Computed values

crystal & space group & measured & functional & mean CLTE (100 K) [ppm/K] & mean CLTE (200 K) [ppm/K] & mean CLTE (300 K) [ppm/K] & mean CLTE (400 K) [ppm/K] & mean CLTE (500 K) [ppm/K] & mean CLTE (700 K) [ppm/K] \\
\hline
Ba4Mn3O10 & Cmce & - & r2SCAN+U & 6.7 & 9.8 & 11.3 & 12.0 & 12.4 & 12.7 \\
Mg2Si & Fm-3m & linear thermal expansion coefficient 14.8 10⁻⁶/K (CaF2 type) & r²SCAN & 6.6 & 12.0 & 13.8 & 14.4 & 14.8 & 15.1 \\